1. Li$_{2}$O (Pnma), Zn atom occupying a Li lattice site, Wyckoff 4c, x = 0.14, y = 0.25, z = 0.58, in the chemical potential limit that most favors the defect: r²SCAN with HSE06 band edges formation energy with Fermi level in mid gap 2.13 eV
2. film of tetragonal CuBSe$_{2}$ (101) on tetragonal BaTiO$_{3}$ (110): r²SCAN+rVV10 with HSE06 band edges valence offset (film less substrate) 2.95 eV, conduction offset (film less substrate) 2.01 eV
3. CoNi$_{9}$Ge$_{2}$ (P4/mmm): r2SCAN absorption of a small sphere in water (400 to 700 nm) 15 μm²/μm³, absorption of a small sphere in water (700 to 1350 nm) 2.7 μm²/μm³
4. Ba4Cr2US9 (P321): HSE06 calculated least direct gap 2.16 eV
5. YC3O6H3 (R3m): r2SCAN lattice constant a 10.36 Å, lattice constant c 3.962 Å
6. beta-ZrSi (Cmcm): r2SCAN permittivity at 633 nm (ε1) 1.3, permittivity at 633 nm (ε2) 17
7. Ag$_{5}$Br$_{4}$F$_{2}$ (C2/m): r²SCAN+rVV10 wavelength (dip in reflectance) 640 nm, reflectance (dip in reflectance) 8 %
8. ZnTe, He hopping between interstitial positions, q = 0: r2SCAN migration barrier (in all three dimensions) 0.59 eV
9. UHg3Te2Cl6 (P2_1/c): r²SCAN+rVV10 other spins edge below the valence band top 1.44 eV, other spins edge above the conduction band bottom 0.67 eV
10. InGaS3 (Cmc21), In on Ga's site, in the growth that favours it most: r²SCAN+rVV10 with HSE06 band edges formation energy with Fermi level in mid gap 0.15 eV
11. LaAgSe$_{2}$ (P2$_{1}$2$_{1}$2$_{1}$): HSE06 calculated band gap 2.38 eV
12. YPaS$_{4}$ (C2/m), temp. 600 K: r²SCAN+rVV10 frequency below which heat is carried (50%) 42 cm-1, frequency below which heat is carried (90%) 124 cm-1
13. Fe6PbSi (R-3m): PBEsol volume 12.1 Å³ per atom
14. Sc3Ni3Si (C2/m): r2SCAN field gradient Vzz (Si) -0.69 ×10²¹ V/m², field gradient's asymmetry (Si) 0.80
15. cotunnite HfO$_{2}$ (Pnma): HSE06+BSE refractive index at 589 nm with excitons 2.351; vs experiment: HfO2 (phase not stated): refractive index = 2.122 (at 589 nm)
16. ZnFeIrO$_{6}$ (P$\bar{3}$1c): r²SCAN+U mean Bader charge (Zn) 1.47 e, mean Bader charge (Fe) 1.96 e, mean Bader charge (Ir) 2.28 e, mean Bader charge (O) -0.95 e
17. InSbSe$_{2}$ (R$\bar{3}$m), 121Sb Mössbauer effect: r²SCAN+rVV10 isomer shift against InSb (Sb) -7.14 mm/s, quadrupole coupling (Sb) 0.76 mm/s, field gradient Vzz (Sb) -1.74 ×10²¹ V/m², field gradient's asymmetry (Sb) 0.00
18. YCO (C2/m): optPBE-vdW volume 14.4 Å³ per atom
19. Cr$_{3}$Fe$_{3}$Ga$_{2}$ (Pmmm): r2SCAN (remark: doubtful) calculated band gap 0.00 eV
20. Y$_{2}$ZrAg (P4/mmm): r2SCAN (remark: metallic, and in good metals electrons carry most of the heat) bulk over shear modulus 2.10, longitudinal sound speed 4.15 km/s, transverse sound speed 2.24 km/s, mean sound speed 2.50 km/s, Debye temperature 252 K, minimum lattice thermal conductivity 0.55 W/(m K)
21. MgHgSe2 (P21/m), Ag substituting for Hg, 1 in 8: PBEsol substitution energy 0.72 eV
22. Rb$_{2}$FCl (R$\bar{3}$m): PBEsol lowest optical phonon at the zone centre (negative if imaginary) 65.67 cm⁻¹
23. SrTi2Ir2 (I4/mmm): r2SCAN plasma frequency 2.80 eV, rms Fermi velocity 2.63 ×10⁵ m/s, resistivity times mean free path 19.5 ×10⁻¹⁶ Ω m², lowest plasma frequency 2.75 eV, highest plasma frequency 2.91 eV, resistivity times mean free path along best axis 17.4 ×10⁻¹⁶ Ω m²
24. Ir2Ni2GeSi (P4mm): MACE-MPA-0 (machine-learned potential) bulk modulus 222 GPa